Simulation summary

r2SCAN gives SmRh4B4 [P42/nmc] an imaginary part of the dielectric constant at a wavelength of 633 nm of 19.

r2SCAN gives SrMn2P4 [I4/mmm, No. 139] a total magnetic moment per atom of 0.00 μ_B/atom.

r2SCAN+rVV10 gives Sb8Te9 [R-3m, No. 166] a density ρ of 6.37 g/cm^3, a signed distance to the hull of all other phases (positive above) of 3 meV per atom, a cohesive energy E_c of 2.76 eV/atom and a Fermi-level density of states of 0.01 per eV per atom.

r2SCAN+rVV10 shifted to the HSE06 gap predicts that KCuP2Se5 [P21/c] has a long-wavelength refractive index of 2.56, an ion-clamped dielectric constant of 6.57, a RI at 589 nm of 2.82, a Δn (long-wavelength limit) of 0.159, a birefringence Δn at 589 nm of 0.262 and a direct absorption edge (α = 1 μm⁻¹) of 2.37 eV.

r2SCAN gives Ni2PtIn [P4/mmm, No. 123] a ΔH_f of -0.23 eV/atom.

HSE06 gives Sr5BiNi2O10 [I4/mmm, No. 139] a largest sphere-integrated Ni moment magnitude of 1.01 μB and a largest sphere-integrated O moment magnitude of 0.17 μB.

HSE06 predicts that LiGaGe2Si5As2 [P31m, No. 157] has a theoretical minimum direct energy gap of 1.52 eV.

r2SCAN+U predicts that MnSnO4 [I41md, No. 109] has a ΔH_f of -1.84 eV/atom.

r2SCAN + SOC predicts that C14H14N4O3S [P21, No. 4] has an energy separation of the spin-split valence bands of 0.00 meV and a conduction-band spin splitting of 0.00 meV.

r2SCAN gives SrRhCd2 [Cmcm, No. 63] a shortest Rh–Cd distance of 2.78 Å and a shortest Sr–Rh distance of 3.04 Å.

HSE06 gives Cd3BeTe4 [I-42m, No. 121] a theoretical minimum direct energy gap of 1.99 eV, a density ρ of 5.64 g/cm^3 and a signed distance to the hull of all other phases (positive above) of 23 meV per atom.

r2SCAN predicts that Pd7ZnP2Te2 [I4/mmm] has a bandwidth of hyperbolic dispersion of 0.00 eV and an interband ε_2 averaged over 800–2500 nm of 40.

HISS gives alpha-Ti a lowest Γ-point phonon frequency excluding acoustic modes (imaginary reported as negative) of -58.49 1/cm.

PBEsol gives CmCl3 [P63/m, No. 176] a lowest Γ-point phonon frequency excluding acoustic modes (imaginary reported as negative) of 65.00 1/cm.

r2SCAN predicts that HfCuGe [Pnma] has a shortest Cu–Ge distance of 2.40 Å and a shortest Hf–Ge distance of 2.78 Å.

r2SCAN+U gives Cr2ZrO7 [Pnnm] an avg. Bader vol. (Cr) of 7.9 Å³, an avg. Bader vol. (Zr) of 10.3 Å³ and an avg. Bader vol. (O) of 18.1 Å³.

HSE06 predicts that InZrSe3 [P-3m1, No. 164] has a theoretical energy gap of 1.02 eV.

r2SCAN gives YFe3Ga2 [P6/mmm, No. 191] an ε_1 at 633 nm of -2.8 and an imaginary part of the dielectric constant at a wavelength of 633 nm of 17.

r2SCAN gives Sr4Ta2O9 [P63/m, No. 176] an ion-clamped dielectric constant of 3.43, an ionic permittivity of 14.9, an optical refractive index of 1.85, an optical birefringence of 0.097, a reflectivity below the band gap of 0.089 and an optical polarizability of 25.2 Å³ per formula unit.

r2SCAN+rVV10 predicts that the (010) surface of AgZnGaSe3 [Cm] (ending in AgZnGaSe3 over AgZnGaSe3, from the bulk band edges) has an E_vac − E_VBM of 5.29 eV.

r2SCAN+rVV10 predicts that K4InBr4Cl [I4/m, No. 87] has a potassium electric field gradient (V_zz) of 0.126 ×10²¹ V/m², a K-site field-gradient asymmetry parameter of 0.12, a magnitude of the K quadrupole coupling constant of 0.184 MHz, a K NQR frequency ν_NQR (highest line) of 0.092 MHz, an indium electric field gradient (V_zz) of 1.94 ×10²¹ V/m² and an In-site field-gradient asymmetry parameter of 0.00.

PBEsol predicts that Au (-0.75% biaxial strain in the (111) plane) (remark: doubtful: two programs disagree under PBEsol) has a reflectance at 589 nm of 65.60 %, a RI at 589 nm of 1.034, an imaginary refractive index (589 nm) of 2.808 and a RI at 193 nm of 1.595. In experiments on unstrained Au (Fm-3m), the refractive index is 0.21 (at 600 nm, 298 K, bulk sample).

r2SCAN+U predicts that CdFe2O4 spinel ferrite has a ⟨q_Bader⟩(Cd) of 1.28 e, a ⟨q_Bader⟩(Fe) of 1.93 e and a ⟨q_Bader⟩(O) of -1.28 e.

HSE06 predicts that As2Se3 (201) [Pnma, No. 62] (Se-terminated, with As3Se3 beneath, from the bulk band edges) has a surface electron affinity (EA) of 4.28 eV.